Simulation summary

Ga5BiP4 in P1 by r2SCAN+rVV10 → density 5.29 g/cm³, energy above competing phases 36 meV/atom, cohesive energy 3.56 eV/atom, states at Fermi level 0.08 per eV per atom
Ir3B2 in Imma by DFT-r2SCAN → elastic constant (C44) 31.1 GPa, elastic constant (C55) 172 GPa, elastic constant (C66) 106 GPa